Calculated properties

MoRu4Ga3 in I4/mmm
functional: r2SCAN+DMFT at 600 K with a fixed double counting, paramagnetic
DMFT-calculated electronic gap of the paramagnet: 0.0 eV
DMFT quasiparticle mass enhancement m*/m_b: 1.13
DMFT-calculated electronic heat capacity coefficient per f.u.: 5.2 mJ/(mol K²)
DMFT instantaneous local magnetic moment: 1.654 μ_B
long-time local moment from DMFT: 0.04 μ_B

trigonal V3CrGa2N2 in #156, double counting: following, bands: r2scan, kelvin: 600
functional: r2SCAN+DMFT at 600 K, paramagnetic
DMFT-calculated electronic gap of the paramagnet: 0.0 eV
long-time local moment from DMFT: 1.76 μ_B
DMFT instantaneous local magnetic moment: 2.55 μ_B

hexagonal Ti2(CN2)3 in #182, double counting: fixed, bands: r2scan, kelvin: 600
functional: r2SCAN+DMFT at 600 K with a fixed double counting, paramagnetic
DMFT-calculated electronic gap of the paramagnet: 0.0 eV

NiPd3Cu2 in P-3m1, u: 5.0, j: 0.1, double counting: fixed, bands: pbesol, kelvin: 600
functional: PBEsol+DMFT at 600 K with U = 5 eV, J = 0.1 eV and a fixed double counting, paramagnetic
DMFT-calculated electronic gap of the paramagnet: 0.0 eV
largest screened local moment along one axis from paramagnetic DMFT: 0.71 μ_B
largest single-axis instantaneous local moment from dynamical mean-field theory: 1.04 μ_B